DFT results

Formula & Space group & Theory & Remark & Result \\
\hline
CdNa2Se4Si & #5 & HSE06+D3 & - & volume of the conventional unit cell 387.4 Å³; number of atoms in the cell 16 \\
AsGaPTl & #25 & PBEsol & - & unit-cell volume 99.00 Å³; number of formula units Z 1; volume per atom 24.75 Å³ \\
Al11CoGa2Sc & #99 & PBEsol & - & unit cell volume 240.5 Å³; number of atoms in the cell 15; volume per atom 16.03 Å³ \\
Se2Ta & #166 & BEEF-vdW & - & volume of the unit cell (hexagonal axes) 431.6 Å³; number of atoms in the cell 18; volume per atom 23.98 Å³ \\
AlGaNi6Si4 & #191 & HISS & - & volume of the conventional unit cell 151.7 Å³; number of atoms in the cell 12 \\
Cu6Se8SnW & #216 & vdW-DF3-opt1 & - & unit cell volume 1415 Å³; number of formula units Z 4 \\
In2NP & #187 & optB88-vdW & - & unit cell volume (4 atoms) 101.9 Å³ \\
Cd2O7P2 & #12 & r2SCAN & - & volume of the unit cell (22 atoms) 274.6 Å³ \\
Fe3V & #221 & r²SCAN-L & doubtful & unit cell volume 47.18 Å³; number of formula units Z 1 \\
NiRuY2 & #123 & r2SCAN & - & unit-cell volume 77.43 Å³; number of atoms in the cell 4; volume per atom 19.36 Å³ \\
MoSi4W & #123 & rMS-RPBEl & - & cell volume V 80.73 Å³; number of atoms in the cell 6 \\
SrAgCuZn & R3m & optB88-vdW & - & volume of the conventional unit cell (hexagonal axes) 274.4 Å³; number of formula units Z 3 \\